Calculated properties

1. tetragonal FeIr8 (I4/mmm, No. 139): r2SCAN meta-GGA volume of the unit cell (Z = 2) 251.6 Å³